Calculated properties

When CsLaO4Si in P21/m is calculated with DFT-r2SCAN, the average Bader volume of Cs is 36.7 Å^3, the average Bader volume of La is 19.1 Å^3, the average Bader volume of Si is 2.8 Å^3 and the average Bader volume of O is 17.4 Å^3.

We ran r2SCAN+D4 on the (21-30) surface of Al2TaS6 in P-31m and found that its work function φ is 6.2 eV.

We ran DFT-HSE06 on P3RbZn4 in R-3m and found that its calculated electronic band gap is 1.1 eV.

We ran DFT-PBEsol on PdS2Sn in R-3m (remark: without LO-TO splitting) and found that its highest optical phonon frequency at Γ is 227 cm-1.

When Al2Cu4LaMg in R-3m is calculated with DFT-r2SCAN, the hyperbolic bandwidth is 0.00 eV and the mean interband ε″ (800–2500 nm) is 33.

When Mg2Si2As3P in C2 (at 300 K) is calculated with DFT-r2SCAN, the phononic part of the thermal conductivity is 18 W/mK, the isotopically pure lattice thermal conductivity is 18 W/mK, the κph with boundary scattering for 100 nm grains is 6.9 W/mK, the thermal diffusivity due to phonons is 11 mm²/s, the constant-volume heat capacity is 1.59 MJ/(m³ K) and the heat-capacity-weighted anharmonic linewidth-to-frequency ratio in percent is 0.63.

We ran r2SCAN + SOC on AlP3Si in Pnma (remark: The undoped crystal's own electrons and holes change the coefficient by 10 μV/K or more up to 10¹⁸ per cm³ at 600 K and up to 10¹⁹ at 900 K, and the second set's often at heavier doping and lower temperature too. Those values hang on the gap, and on giving electrons and holes the same relaxation time. r2SCAN usually makes a gap too narrow. HSE06 gives these bands a gap of 0.87 eV) and found that its carrier concentration n = p in the undoped material at 300 K is 7e+14 cm⁻³, its carrier concentration n = p in the undoped material at 600 K is 3.1e+17 cm⁻³ and its carrier concentration n = p in the undoped material at 900 K is 3e+18 cm⁻³.

When Ni2O8P2Sr in R-3 is calculated with r2SCAN+U, the hydrostatic pressure coefficient of the energy gap is 10.3 meV/GPa, the calculated dE_g/d ln V is -0.72 eV, the calculated dE_g^dir/d ln V is -0.71 eV, the normalized volume derivative of the magnetic moment, (V/M)(dM/dV) is 0.02 and the B is 69.7 GPa.

We ran r2SCAN+rVV10 on Br3CdIn in Pnma and found that its DOS-weighted average of E − E_VBM over occupied Br 4p states is -2.72 eV.

We ran DFT-r2SCAN on ordered LaTe0.5S0.5 in R-3m (remark: doubtful) and found that its phonon-limited in-plane resistivity ρab at 300 K is 39.16 μΩ cm, its 300 K lattice-scattering resistivity along c is 173.8 μΩ cm, its EPC constant λ is 0.190 and its conduction-electron mean free path at 300 K is 9.315 nm.

We ran SevenNet-l3i5+D3(BJ) (machine-learned potential) on I_Cl in CaClO2Y in C2/m (1 in every 6 substituted) and found that its substitutional energy is 1.0 eV.

We ran r2SCAN+SOC on CaCd2Cs2S4 in C2/m (remark: doubtful: it includes the strain energy of another functional's geometry) and found that its formation energy per atom is -1.4 eV per atom.

We ran DFT-PBEsol on Nb8Ni3Ru in C2/m and found that its cell volume per atom is 15 Å^3/atom.

We ran DFT-r2SCAN on CaRh2P2 in I4/mmm and found that its TCR at 300 K is 0.40 % per K, its resistivity ρ at T = 77 K is 6.7 μΩ cm, its 8 nm wire resistivity at 300 K along the best of three axes is 53 μΩ cm, its current-weighted carrier mean free path ℓ (300 K) is 4.9 nm, its Drude relaxation time at 300 K is 8.9 fs and its κel at 300 K from the Wiedemann–Franz relation is 12 W/mK.

When Ag2Sc2Y in P4/mbm is calculated with DFT-r2SCAN, the site-resolved magnetic moment (Y) is 0.25 μB and the site-resolved magnetic moment (Sc) is 0.17 μB.

When CNbTi in P3m1 (superlattice, 1/1 stacking) is calculated with MS-B86bl, the mean density of states in a window of roughly ±0.4 eV centred on EF is 0.769 states/eV per atom.